DFT results

Ti2AlC MAX phase (P63/mmc) / PBEsol+DMFT / electronic heat capacity coefficient γ: 3.212 mJ/(mol K²); vs experiment: Sommerfeld coefficient 4.6 mJ/(mol K²) (MAX phase, low-temperature heat capacity)
Co₃Ni₃GeSi₅ (No. 25), (001) plane strained biaxially by -1% / PBEsol+DMFT / electronic heat capacity coefficient γ: 30.24 mJ/(mol K²)
La4Mn2As5 (P-3m1) / r2SCAN+rVV10 / energy above hull: 0.0 meV/atom / cohesive energy: 5.01 eV/atom / states at Fermi level: 0.30 per eV per atom / unenhanced Sommerfeld coefficient: 7.8 mJ/(mol K²) / density: 6.03 g/cm³
Hf₄Zr₃In (No. 71) / r2SCAN meta-GGA / energy above hull: 48 meV/atom / cohesive energy: 5.72 eV/atom / states at Fermi level: 0.98 per eV per atom / unenhanced Sommerfeld coefficient: 18.48 mJ/(mol K²) / density: 10.17 g/cm³ / formation energy with spin-orbit coupling: -0.104 eV/atom
CoFe (No. 12), (001) plane strained biaxially by +3% / PBEsol+DMFT / electronic heat capacity coefficient γ: 17.918 mJ/(mol K²)
Ag₃Sn with In substituted for 1 of the 6 Sn atoms / r2SCAN meta-GGA / volume change on forming from the elements: -5.37 % / heat of formation: -0.0205 eV/atom / energy above competing phases: -0.0019 eV/atom
Ba₃Ta₄O₁₂ (No. 229) / r2SCAN meta-GGA / isochoric heat capacity (50 K): 63 J/(mol K) / isochoric heat capacity (100 K): 167 J/(mol K) / isochoric heat capacity (200 K): 310 J/(mol K) / isochoric heat capacity (298 K): 380 J/(mol K) / isochoric heat capacity (600 K): 446 J/(mol K) / isochoric heat capacity (1000 K): 464 J/(mol K)
(1 1 0)-oriented CoCuAl₂ surface (No. 225), thickness t = 10.2 Å / PBEsol+DMFT / electronic heat capacity coefficient γ: 9.400 mJ/(mol K²)
WMoSeS₃ (No. 156) / r2SCAN+rVV10 / vibrational entropy (50 K): 9.6 J/(mol K) / vibrational entropy (100 K): 34.8 J/(mol K) / vibrational entropy (200 K): 93.0 J/(mol K) / vibrational entropy (298 K): 141.0 J/(mol K) / vibrational entropy (600 K): 237.0 J/(mol K) / vibrational entropy (1000 K): 312.0 J/(mol K)
monoclinic Ba₂BiSbO₆ / r2SCAN meta-GGA / vibrational entropy (50 K): 35 J/(mol K) / vibrational entropy (100 K): 98 J/(mol K) / vibrational entropy (200 K): 205 J/(mol K) / vibrational entropy (298 K): 284 J/(mol K) / vibrational entropy (600 K): 443 J/(mol K) / vibrational entropy (1000 K): 567 J/(mol K)
silver aluminum telluride (AgAlTe2) (No. 122) / r2SCAN+rVV10 / isochoric heat capacity (50 K): 44.8 J/(mol K) / isochoric heat capacity (100 K): 70.0 J/(mol K) / isochoric heat capacity (200 K): 88.4 J/(mol K) / isochoric heat capacity (298 K): 94.4 J/(mol K) / isochoric heat capacity (600 K): 98.4 J/(mol K) / isochoric heat capacity (1000 K): 99.2 J/(mol K)
Ni₂Ga phase / r2SCAN meta-GGA / volume change on forming from the elements: -14.63 % / heat of formation: -87.27 kJ/mol / energy above competing phases: 8.85 kJ/mol / Young's modulus: 170.600 GPa / bulk modulus: 190.8 GPa / shear modulus: 63.1 GPa
amorphous H50Si32N18 at 1.859 g/cm³ / r2SCAN+rVV10 (remark: a learned potential made the glass) / vibrational entropy at 300 K: 1.25 k_B per atom / zero-point energy: 160 meV/atom
dihafnium sulfide (Hf2S) (No. 194) / GGA-PBEsol / entropy at 298.15 K: 99.30 J/(mol K)
lithium hexachloroiridate(IV) (Li2IrCl6) (No. 148) / r2SCAN+rVV10 / energy above hull: 0.0 meV/atom / cohesive energy: 3.41 eV/atom / states at Fermi level: 0.34 per eV per atom / unenhanced Sommerfeld coefficient: 7.20 mJ/(mol K²) / density: 3.77 g/cm³ / formation energy with spin-orbit coupling: -1.350 eV/atom
LiEu3O4 (Pnma) / r2SCAN meta-GGA / energy above hull: 0.0 meV/atom / cohesive energy: 5.39 eV/atom / states at Fermi level: 1.25 per eV per atom / unenhanced Sommerfeld coefficient: 23.60 mJ/(mol K²) / density: 7.69 g/cm³; vs experiment: density 7.51 g/cm³ (single crystal, X-ray density)
Ba₆SrMg₅ (No. 71) / r2SCAN meta-GGA / energy above hull: 50 meV/atom / cohesive energy: 1.90 eV/atom / states at Fermi level: 0.95 per eV per atom / unenhanced Sommerfeld coefficient: 27.0 mJ/(mol K²) / density: 3.21 g/cm³
Hf3ZrN2 (P-3m1) / r2SCAN meta-GGA / energy above hull: 8 meV/atom / cohesive energy: 7.08 eV/atom / states at Fermi level: 0.72 per eV per atom / unenhanced Sommerfeld coefficient: 10.14 mJ/(mol K²) / density: 11.53 g/cm³ / formation energy with spin-orbit coupling: -1.360 eV/atom
NaHgPO4 (Cmcm) / r2SCAN meta-GGA / isochoric heat capacity (50 K): 32.9 J/(mol K) / isochoric heat capacity (100 K): 67.2 J/(mol K) / isochoric heat capacity (200 K): 104.3 J/(mol K) / isochoric heat capacity (298 K): 126.0 J/(mol K) / isochoric heat capacity (600 K): 156.1 J/(mol K) / isochoric heat capacity (1000 K): 167.3 J/(mol K)
Mg4Pt5Al (P4/mmm) / r2SCAN meta-GGA / energy above hull: 8 meV/atom / cohesive energy: 4.84 eV/atom / states at Fermi level: 0.26 per eV per atom / unenhanced Sommerfeld coefficient: 6.1 mJ/(mol K²) / density: 11.96 g/cm³ / formation energy with spin-orbit coupling: -0.921 eV/atom
Sr₂Pd₄GeAs₃ (No. 115) / r2SCAN meta-GGA / energy above hull: 46 meV/atom / cohesive energy: 4.05 eV/atom / states at Fermi level: 0.55 per eV per atom / unenhanced Sommerfeld coefficient: 13.1 mJ/(mol K²) / density: 7.51 g/cm³
Ac₄CoCl₅ (No. 71) / r2SCAN+rVV10 / energy above hull: 84 meV/atom / cohesive energy: 4.58 eV/atom / states at Fermi level: 0.25 per eV per atom / unenhanced Sommerfeld coefficient: 5.9 mJ/(mol K²) / density: 6.07 g/cm³ / formation energy with spin-orbit coupling: -1.885 eV/atom
Ba₂Zr₃S₈ (No. 12) / r2SCAN+rVV10 / vibrational entropy (50 K): 53 J/(mol K) / vibrational entropy (100 K): 147 J/(mol K) / vibrational entropy (200 K): 308 J/(mol K) / vibrational entropy (298 K): 422 J/(mol K) / vibrational entropy (600 K): 640 J/(mol K) / vibrational entropy (1000 K): 802 J/(mol K)
Y₂MgC (No. 194) / r2SCAN meta-GGA / energy above hull: 27 meV/atom / cohesive energy: 4.69 eV/atom / states at Fermi level: 0.43 per eV per atom / unenhanced Sommerfeld coefficient: 4.04 mJ/(mol K²) / density: 3.71 g/cm³